## HgTaS2 (P-6m2)
hybrid DFT (HSE06) results
net magnetic moment: 0.65 μB per formula unit

## Zn2Cr2Ta2O9 (C2)
DFT (r2SCAN) results
remark: another spin order may be lower
total magnetic moment per formula unit: 7.98 μB

## Rh5In4Al (C2/m)
r²SCAN+rVV10 results
total magnetic moment per formula unit: 0.00 μB

## Cr2Co5Ni (I4/mmm)
DFT (r2SCAN) results
remark: doubtful: the cells may be in different spin or electronic states, so their differences needn't come from the stated change; another spin order may be lower
magnetic moment per formula unit: 13.56 μB

## ZnMnP (P4/nmm)
DFT (r2SCAN) results
remark: other calculations of this phase find no net moment
magnetic moment: 2.37 μB per formula unit

## LiBiS2 (Pnma)
r²SCAN+rVV10 results
magnetic moment: 0.00 μB per formula unit

## Mg2VF6 (P42/mnm)
r²SCAN+U results
remark: the magnetic order is undecided
magnetic moment: 3.00 μB per formula unit

## HfCrS2Te2 (P2/m)
hybrid DFT (HSE06) results
remark: another spin order may be lower
net magnetic moment: 2.61 μB/formula unit

## HfNi2Pt (Cmcm)
DFT (r2SCAN) results
total spin moment: 0.00 μB/formula unit

## PtHg (C2/m)
DFT (r2SCAN) results
net magnetic moment: 0.00 μB per formula unit

## KNbWO6 (Pmn21)
DFT (r2SCAN) results
magnetic moment: 0.00 μB per formula unit

## Ce2SiGe (Pmn21)
DFT-LDA results
remark: another spin order may be lower
magnetic moment: 0.76 μB/formula unit